Calculations on FTi (R3̄m, No. 166) (at 6 GPa) with PBEsol+DMFT yield a Sommerfeld parameter γ of 1.668 mJ/(mol K²).
Calculations on La2Pd5Cu2 (P4/mmm) with r2SCAN yield a ΔE_hull of 67 meV per atom, a cohesive energy per atom of 4.62 eV atom⁻¹, a N(EF) of 0.32 per eV per atom, a bare linear specific-heat coefficient γb of 6.84 mJ/(mol K²) and a ρ_calc of 9.48 g/cc.
With PBEsol+DMFT, we obtain for BaMoRuAs2 (I-4m2) a Sommerfeld parameter γ of 16.725 mJ/(mol K²).
With PBEsol+DMFT, we obtain for Hf₄NiP (P4/mcc, No. 124) a Sommerfeld parameter γ of 11.652 mJ/(mol K²).
With r2SCAN+rVV10, we obtain for Ba₂BiNPt (P4/mmm, No. 123) a ΔE_hull of 47 meV per atom, a cohesive energy per atom of 4.47 eV atom⁻¹, a N(EF) of 0.26 per eV per atom, a bare linear specific-heat coefficient γb of 3.05 mJ/(mol K²), a ρ_calc of 8.24 g/cc and a formation energy with SOC of -0.882 eV atom⁻¹.
With r2SCAN+rVV10, we obtain for Hg₂P₄Sr₃ (C2/m, No. 12) a ΔE_hull of 36 meV per atom, a cohesive energy per atom of 3.26 eV atom⁻¹, a N(EF) of 0.05 per eV per atom, a bare linear specific-heat coefficient γb of 1.17 mJ/(mol K²), a ρ_calc of 5.95 g/cc and a formation energy with SOC of -0.883 eV atom⁻¹.
With PBEsol+DMFT, we obtain for As₄Mn (P1̄, No. 2) a Sommerfeld parameter γ of 7.270 mJ/(mol K²).
With PBEsol, we obtain for Pb3SeTe2 (P-3m1) a minimum optical phonon frequency ω_min at the Γ point (imaginary modes negative) of 45.01 cm^-1, a linear CTE α_avg (300 K) of 18.68 ppm/K, a linear thermal expansion coefficient perpendicular to the c axis at 300 K of 19.18 ppm/K, a linear thermal expansion coefficient parallel to the c axis at 300 K of 17.67 ppm/K, a thermodynamic Grüneisen parameter γth at 300 K of 2.061 and an isobaric heat capacity Cp at T = 300 K of 153.00 J/(mol K).